First-principles data

DFT (r2SCAN) run on amorphous Co40Fe40B20 (remark: a learned potential made the glass) finished: phonon entropy at 300 K = 3.04 k_B per atom, zero-point energy = 48.4 meV/atom
r²SCAN+rVV10 run on non-crystalline Sn0.49In0.34Mg0.17Ox (remark: a learned potential made the glass) finished: phonon entropy at 300 K = 2.43 k_B per atom, zero-point energy = 66.4 meV/atom
DFT (r2SCAN) run on a-Co–Zr–Ta–Fe (63 at.% Co, 14 at.% Zr, 12 at.% Ta and 11 at.% Fe) (remark: a learned potential made the glass; some cells are partly ordered) finished: phonon entropy at 300 K = 3.94 k_B per atom, zero-point energy = 32.3 meV/atom
r²SCAN+rVV10 run on non-crystalline Al0.38Hf0.36La0.26Ox (remark: a learned potential made the glass) finished: phonon entropy at 300 K = 2.36 k_B per atom, zero-point energy = 71.2 meV/atom
r²SCAN+rVV10 run on non-crystalline Si-Al-Hf-O-N (cation ratio Si:Al:Hf = 40:31:29, N/(N+O) = 0.39) (remark: a learned potential made the glass) finished: phonon entropy at 300 K = 1.77 k_B per atom, zero-point energy = 91.4 meV/atom
r²SCAN+rVV10 run on non-crystalline Hf-Sc-Al-O-N (cation ratio Hf:Sc:Al = 67:28:5, N/(N+O) = 0.5) (remark: a learned potential made the glass) finished: phonon entropy at 300 K = 2.39 k_B per atom, zero-point energy = 68.7 meV/atom
r²SCAN+rVV10 run on non-crystalline In0.7Si0.21Zn0.09Ox (remark: a learned potential made the glass) finished: phonon entropy at 300 K = 2.48 k_B per atom, zero-point energy = 70.4 meV/atom
r²SCAN+rVV10 run on amorphous Sn42Si24Zr20In14 oxide (remark: a learned potential made the glass) finished: phonon entropy at 300 K = 2.21 k_B per atom, zero-point energy = 76.4 meV/atom